Formula	Symmetry	Case	Theory	Remark	Result
In0.0625Ga0.9375P/AlP0.9375Sb0.0625 on AlP(001)	-	-	HSE06 + SOC	-	electron barrier from In0.0625Ga0.9375P into AlP0.9375Sb0.0625 -0.605 eV; hole barrier from In0.0625Ga0.9375P into AlP0.9375Sb0.0625 0.200 eV; theoretical band gap E_g of In0.0625Ga0.9375P 2.208 eV; theoretical band gap E_g of AlP0.9375Sb0.0625 1.803 eV
niobium disulfide	R-3m	-	r²SCAN+rVV10	-	real relative permittivity (n² − k²) at 633 nm -0.83; Im(ε) at 633 nm 5.8
GaAl4B3As8	Cm	-	SevenNet-0 (machine-learned potential)	-	Debye temperature from elastic constants 334.6 K
YZr5In6	Immm	-	r2SCAN	-	shortest Zr–In bond length 3.09 Å; shortest Y–In bond length 3.19 Å
InP5	Pmc21	-	r²SCAN+rVV10	-	energy above the hull (EAH) 103 meV/atom; cohesion energy 3.41 eV per atom; volumetric mass density 3.51 g/cm^3
K2VBr4Cl2	C2/m	-	r²SCAN+U+rVV10	-	energy above the hull (EAH) 7 meV/atom; volumetric mass density 3.44 g/cm^3
BaB3C2N	C2	-	SCAN	-	volumetric mass density 3.71 g/cm^3
BeSnAsP	Cc	-	Boltzmann equation in r²SCAN	-	Wigner coherence term as a fraction of the total lattice thermal conductivity at 300 K (r2SCAN, Boltzmann transport) 0.11 %; anisotropy factor κ_lat(max)/κ_lat(min) at T = 300 K from the BTE with the r2SCAN meta-GGA 1.11; lattice thermal conductivity along the least conductive direction at 300 K (BTE, r2SCAN) 26.40 W/(m·K); average phonon linewidth-to-frequency ratio at 300 K from the Boltzmann transport equation with r2SCAN 0.40 %; r2SCAN BTE lattice thermal conductivity at 300 K, averaged over x, y and z 27.98 W/(m·K)
alpha-beryllium oxide	-	point defect O_i, in the growth regime where the defect forms most readily	r²SCAN with HSE06 band edges	further charges may be stable	defect formation energy ΔH_D,q (q = +1, E_F = E_V) 3.64 eV; defect formation energy ΔH_D,q (q = 0, E_F = E_V) 4.98 eV; defect formation energy ΔH_D,q (q = -1, E_F = E_V) 10.72 eV; defect formation energy ΔH_D,q (q = -2, E_F = E_V) 16.34 eV
Zn4B6O12Te	I-43m	holes	r²SCAN + SOC	-	S at carrier concentration 1e+18 cm⁻³ and T = 600 K 819 μV/K; S at carrier concentration 1e+19 cm⁻³ and T = 600 K 621 μV/K; S at carrier concentration 1e+20 cm⁻³ and T = 600 K 422 μV/K; S at carrier concentration 1e+21 cm⁻³ and T = 600 K 222 μV/K
HfSbSe4	C2/m	-	r²SCAN+rVV10	-	electronic density of states N(E_F) with SO coupling 0.34 per eV per atom
Ti2Au3Zn3	R3m	-	r2SCAN	-	orbital-resolved DOS at E_F for Ti 3d (eV⁻¹ per Ti atom) 0.79; orbital-resolved DOS at E_F for Au 5d (eV⁻¹ per Au atom) 0.060; orbital-resolved DOS at E_F for Zn 3d (eV⁻¹ per Zn atom) 0.006